Within r2SCAN+rVV10, Ca3BiP in #62 is found to have a hole effective mass along the b axis of 0.41 m0, an effective mass of holes in the a direction of 0.67 m0 and an effective mass of holes in the c direction of 1.3 m0.
Within r2SCAN meta-GGA, Rb2Zr3OF12 in #166 is found to have an effective mass of holes in the a–b plane of 26 m0.